Calculated properties

Within r²SCAN+rVV10, the tetragonal TaNi2(001)/orthorhombic Ba3P4(100) interface is found to have a shortest interfacial contact distance of 2.31 angstrom and a dipole-induced potential shift at the interface of 1.81 eV.

ZnGa6SnN8 (P-42m) was studied in GGA-PBEsol, where its lowest Γ-point phonon frequency excluding acoustic modes (imaginary reported as negative) equals 123.4 cm⁻¹.

CaCdO2 (R-3m) was studied in GGA-PBEsol, where its hole effective mass mh* harmonically averaged over directions equals 0.774 m_e, its polycrystalline shear modulus in the Voigt-Reuss-Hill approximation equals 56.49 GPa, its E_Hill equals 147.9 GPa, its C11 equals 219.4 GPa and its C12 equals 92.51 GPa.

Within r²SCAN, tetragonal La12ZnAl3 (P4/mmm) is found to have a lanthanum 5d occupation number per atom of 2.4, a band center ε_5d − EF of occupied La states of -1.05 eV, a lanthanum 4f occupation number per atom of 0.1, a band center ε_4f − EF of occupied La states of -0.77 eV, a zinc 3d occupation number per atom of 10 and a band center ε_3d − EF of occupied Zn states of -6.75 eV.

Within r²SCAN+rVV10, orthorhombic Na2PbTeSe (Cmcm) is found to have an electron DOS mass mde of 0.37 m_e, an effective density of states for electrons at T = 300 K of 5.6e+18 cm⁻³, a splitting between the lowest and second-lowest conduction bands of 0.04 eV, a mh* of 0.23 m_e, a mdh* of 0.76 m_e and a valence-band effective DOS at 300 K of 1.7e+19 cm⁻³.

Within r²SCAN+rVV10, a PtSeTe/MoxW1−xS2 (x = 0.5) heterobilayer is found to have an interfacial binding energy (Eb) of 15.97 meV/Å^2, an interlayer distance of 3.617 angstrom and an interface dipole (ID) of -0.105 eV.

tetragonal Sc4AsS4 (I4/m) was studied in r²SCAN, where its enthalpy of formation equals -2.01 eV atom⁻¹.

Within HSE, GaScAl2N4 (Cm) is found to have a theoretical band gap of 3.26 eV.